formula	symmetry	functional	result
CsAu4	Fmmm	rev-vdW-DF2	unit cell volume 653.0 Å³; number of formula units Z 4
CaNb2IrPt	Fmm2	PET-OMAD-S (machine-learned potential)	unit cell volume (Z = 4) 410.5 Å³
Ho2Sn2O7	Fd-3m	r2SCAN meta-GGA	unit cell volume 1111 Å³; number of formula units Z 8; volume per atom 12.62 Å³
Pb3SnSe2Te2	Cm	r2SCAN meta-GGA	unit cell volume (16 atoms) 507.6 Å³; volume per atom 31.73 Å³
Ni4ZnO5	C2/m, no. 12	PBE+U	unit cell volume (20 atoms) 190.4 Å³
Sc4Zr2In2ON	I4/mmm, no. 139	DFT (PBEsol)	unit cell volume 345.5 Å³; number of formula units Z 2
Lu2PdAl6	P-3m1, no. 164	r2SCAN meta-GGA	unit cell volume (Z = 1) 164.0 Å³
Mg3As2	Pn-3m	DFT-LDA	unit cell volume 230.9 Å³; number of atoms in the cell 10
MgAgCu2	I4/mmm, no. 139	HSE06 hybrid DFT	unit cell volume 120.1 Å³; number of formula units Z 2; volume per atom 15.01 Å³
TiRh2Zn	Fm-3m	r2SCAN meta-GGA	unit cell volume (Z = 4) 220.9 Å³; volume per atom 13.81 Å³
BaAu2O4	I4_1/a, no. 88	WC	unit cell volume 423.7 Å³; number of atoms in the cell 28
CeOs2B2C	I4/mmm, no. 139	r2SCAN meta-GGA	unit cell volume 153.0 Å³; number of atoms in the cell 12
LaZn3	Cmcm	r2SCAN meta-GGA	unit cell volume (16 atoms) 321.3 Å³
LiCa4GaAs4	Cm, no. 8	DFT (PBE)	unit cell volume 490.9 Å³; number of formula units Z 2; volume per atom 24.55 Å³
Li4Si3GeO10	P1, no. 1	rigid-ion Morse (force field)	unit cell volume 214.9 Å³; number of formula units Z 1
La4PdPt3Ge4N4	I-42m, no. 121	DFT (PBEsol)	unit cell volume (Z = 2) 549.9 Å³; volume per atom 17.18 Å³
2H-MoTe2	P63/mmc	DFT-LDA	unit cell volume (Z = 2) 144.1 Å³; volume per atom 24.02 Å³
MgHg4SSe4	R3m, no. 160	r2SCAN meta-GGA	unit cell volume (hexagonal axes) 844.9 Å³; number of formula units Z 3; volume per atom 28.16 Å³
HfPtGe	Pnma, no. 62	r2SCAN meta-GGA	unit cell volume (Z = 4) 201.5 Å³
Cs5AgI4	I4/mmm, no. 139	PET-MAD-S 1.6 (machine-learned potential)	unit cell volume 1157 Å³; number of formula units Z 2
Y4As2PTe	P2/m	r²SCAN+rVV10	unit cell volume 200.4 Å³; number of atoms in the cell 8
K2LiTiAs2	Ibam, no. 72	r²SCAN+rVV10	unit cell volume (24 atoms) 604.3 Å³
LaNiO3	Imma, no. 74	r2SCAN meta-GGA	unit cell volume (20 atoms) 222.4 Å³; volume per atom 11.12 Å³
Sn2In2Te5	P-3m1, no. 164	vdW-DF2	unit cell volume (9 atoms) 334.7 Å³